Computed values

Task: estimate the DFT (r2SCAN) result for Pd6MnMg2(201) surface (space group P4_2/mnm).
Answer: work function 4.31 eV

Task: estimate the r2SCAN+rVV10 with HSE06 band edges result for V_S in kermesite (Sb2OS2) (2i site, fractional coordinates 0.49, 0.31, 0.2, growth regime where this defect forms most readily) (remark: further charges may be stable).
Answer: defect formation energy of the +2 charge state for E_F at the valence band edge -0.90 eV and defect formation energy of the 0 charge state for E_F at the valence band edge 1.31 eV

Task: estimate the DFT (r2SCAN) result for Pd4Li3Sb (space group I4/mmm).
Answer: real part of the dielectric function at 633 nm -5.3 and imaginary part of the dielectric constant at a wavelength of 633 nm 14

Task: estimate the DFT (r2SCAN) result for LiSi3P3 (space group Pmc21).
Answer: modulus of rigidity 22 GPa and Young's modulus of elasticity 54 GPa

Q: What does r2SCAN+U give for Ru2CuO6 (space group C2)?
A: The Cu 3d PDOS at E_F (states/eV/Cu atom) is 0.099, the Ru 4d PDOS at E_F (states/eV/Ru atom) is 0.28 and the O 2p PDOS at E_F (states/eV/O atom) is 0.13.

Q: What does r2SCAN+rVV10 give for the WB(001)/ThRh3(100) interface?
A: The ideal work of separation (W_sep) is 4.91 J/m2, the shortest interfacial contact distance is 2.07 Å and the interfacial contact potential is -0.189 eV.

Q: What does r2SCAN+rVV10 give for the La3TaO7(110)/CaF2(111) interface?
A: The ideal work of separation (W_sep) is 0.85 J/m2, the shortest interfacial contact distance is 2.24 Å and the interface dipole (ID) is -1.15 eV.

Task: estimate the LAK result for Au3InBi (space group P3m1) (+2% biaxial strain in the (0001) plane).
Answer: N(E) within ~0.2 eV of E_F 0.319 states/eV per atom

Experiment gives AlCuS2 (I-42d) a bulk modulus of 94 GPa (chalcopyrite).
Task: estimate the RPA result for chalcopyrite AlCuS2 (space group I-42d) (r2SCAN-optimized structure).
Answer: bulk modulus B 82 GPa

In experiments on V2O5 (Pmmn), the electronic permittivity is 4 and the refractive index is 2.42.
Task: estimate the r2SCAN and r2SCAN+rVV10 result for V2O5 (space group P21/c).
Answer: optical permittivity ε_opt 5.44, ε_0 − ε_∞ 11.8, optical refractive index 2.33, birefringence Δn 0.205, reflectance R (hν < E_g) 0.160 and optical polarizability 12.2 Å³ per formula unit

Q: What does MACE-MPA-0 (machine-learned potential) give for TaNi2Ag (space group P4/mmm) (remark: without LO-TO splitting)?
A: The highest optical phonon frequency at Γ is 176 cm⁻¹.

Task: estimate the DFT (r2SCAN) result for Al3CuPt4Y2 (space group P-4m2).
Answer: Y 4d PDOS at E_F (states/eV/Y atom) 0.69, Pt 5d PDOS at E_F (states/eV/Pt atom) 0.17, Cu 3d PDOS at E_F (states/eV/Cu atom) 0.11 and Al 3p PDOS at E_F (states/eV/Al atom) 0.40